## rock-salt magnesia, interstitial C diffusion, neutral charge state, unpaired electrons: 2
RPA+ on r²SCAN's orbitals results
remark: this method missed its lab check
three-dimensional diffusion barrier: 2.95 eV

## lithium tantalum niobium oxide (Li4Ta3NbO12) in R3, interstitial Li diffusion, ion charge: 1, path: the easiest
r²SCAN on a learned potential's paths results
migration energy ΔEm: 0.78 eV

## hcp titanium, Ti-vacancy-assisted migration of Ti-site Zn
r²SCAN results
Em in the (0 0 1) plane: 0.85 eV
maximum saddle-point energy of jumps in which the solute moves: 0.85 eV
three-dimensional diffusion barrier (upper limit): 1.07 eV
Arrhenius activation energy for diffusion: 3.14 eV
energy of vacancy formation: 2.34 eV
impurity-vacancy binding energy (positive for attraction): 0.06 eV

## GaP, Zn migration by the interstitial mechanism, zinc-blende, charge 0
RPA+ on HSE06's orbitals results
remark: The program warned of gap_may_close
three-dimensional diffusion barrier: 1.12 eV

## manganese scandium oxide (Mn2Sc2O7) in Fd-3m, vacancy-mediated Sc self-diffusion, ion charge: 3, path: the easiest
HSE06 on a learned potential's paths results
migration energy ΔEm: 1.96 eV

## bixbyite scandium(III) oxide, interstitial Ti diffusion, 4+ charge state
r²SCAN results
remark: r2SCAN's barrier changed by -0.44 eV from the smaller supercell to the larger, so it may not be converged in the cell's size; In r2SCAN a form with the displaced host atom further from the guest, or the host further rearranged, lies up to 0.1 eV below the lowest compact form
three-dimensional migration energy: 1.69 eV

## GeO2, F migration by the vacancy mechanism, α-quartz, on O's site, paired with a vacancy of O, charge +3
r²SCAN results
remark: The guest and the vacancy have formal charges of one sign, so they may repel, and be kept together only by the definition; In r2SCAN a form with the empty site further from the guest, or the host further rearranged, lies up to 0.2 eV below the lowest compact form; this method missed its lab check
migration energy along the [0 0 1] direction: 2.31 eV

## zinc-blende aluminium arsenide, interstitial P diffusion, 1+ charge state
CCSD(T) embedded in RPA+ results
remark: The program warned of embedding_orbital_count_uncertain
three-dimensional diffusion barrier: 0.77 eV

## zinc-blende indium(III) phosphide, interstitial F diffusion, 1- charge state
RPA+ on HSE06's orbitals results
remark: not checked against measurements
three-dimensional diffusion barrier: 1.07 eV

## bixbyite indium sesquioxide, interstitial Na diffusion, 1+ charge state
r²SCAN results
remark: this method missed its lab check
three-dimensional diffusion barrier: 1.23 eV

## 4H-carborundum, interstitial Ga diffusion, 3+ charge state
r²SCAN results
Em in the (0 0 1) plane: 1.61 eV
three-dimensional diffusion barrier (upper limit): 2.76 eV

## calcium tantalum oxide (CaTa4O11) in P6_322, vacancy-mediated O self-diffusion, ion charge: -2, path: the easiest
r²SCAN on a learned potential's paths results
migration energy ΔEm: 0.15 eV

## wurtzite gallium(III) nitride, interstitial H diffusion, 1+ charge state
RPA+ on HSE06's orbitals results
remark: this method missed its lab check
Em in the (0 0 1) plane: 1.03 eV

## wurtzite zinc(II) oxide, Zn-vacancy-assisted migration of Zn-site Li, 3- charge state
r²SCAN results
remark: The guest and the vacancy have formal charges of one sign, so they may repel, and be kept together only by the definition
Em in the (0 0 1) plane: 1.05 eV
maximum saddle-point energy of jumps in which the solute moves: 1.02 eV
three-dimensional diffusion barrier (upper limit): 1.18 eV

## InGaAs2, Ag migration by the interstitial mechanism, ordered zinc-blende, charge +1
RPA+ on r²SCAN's orbitals results
three-dimensional diffusion barrier: 0.35 eV

## Bi2OSe2 in P4/nmm, interstitial Bi diffusion, ion charge: 3, path: the easiest
r²SCAN+rVV10 on a learned potential's paths results
migration energy ΔEm: 1.05 eV